Computed values

4H-silicon carbide, Ti$_{Si}$-V$_{Si}$ pair | hybrid DFT (HSE06) (remark: Ti_Si–v_Si can rearrange into a lower defect; v_Si can rearrange into a lower defect) | association energy (positive = bound) for (Ti$_{Si}$–V$_{Si}$)$^{2-}$ from Ti$_{Si}^{0}$ + V$_{Si}^{2-}$: 0.46 eV | association energy (positive = bound) for (Ti$_{Si}$–V$_{Si}$)$^{3-}$ from Ti$_{Si}^{0}$ + V$_{Si}^{3-}$: 0.54 eV